Computed values

formula; space group; case; theory; remark; vacancy-induced change in total magnetic moment [μB]
yttrium silver sulfide (Y4AgS2); Cmcm, #63; neutral S vacancy (V_S); r2SCAN; -; 0.00
neodymium copper indium sulfide (Nd2CuInS5); Pnma, #62; neutral S vacancy (V_S); r2SCAN; 4f moments left out; 0.00
Si5O2N2; P21; neutral N vacancy; r2SCAN; -; 1
Cu3HfTa3O12; P2/c; neutral O vacancy; r2SCAN; -; -2
gallium vanadium oxide (Ga3VO7); R3m, #160; neutral O vacancy (Vac_O); r2SCAN; -; 0.00
Li4SrSi2S2; P-3m1, #164; neutral S vacancy (V_S); r2SCAN; -; 0.00
thallium lead telluride (Tl4PbTe3); I4/mcm, #140; neutral Tl vacancy (V_Tl); r2SCAN+rVV10; -; 0.00
barium indium oxide (Ba3In2O6); I4/mmm, #139; neutral In vacancy (V_In); r2SCAN; -; 1
strontium cobalt aluminum oxide (Sr2CoAlO6); Fm-3m, #225; neutral O vacancy (V_O); r2SCAN; -; 0.00
Ba8ScHf3Ta4O24; P3m1, #156; neutral O vacancy (V_O); r2SCAN; -; -2
Na2MgSiO4; Pc; neutral Si vacancy; r2SCAN; -; 0.00
nickel zinc nitride (Ni3ZnN); Pm-3m, #221; neutral N vacancy (V_N); r2SCAN; -; 0.00